| compound | space group | functional | highest long-lived on-site d-electron moment in the paramagnetic (PM) phase [μB] | largest unscreened (instantaneous) d-shell local moment [μB] |
|---|---|---|---|---|
| V6PdSb | Pm-3 | PBEsol+DMFT | 0.436 | 1.952 |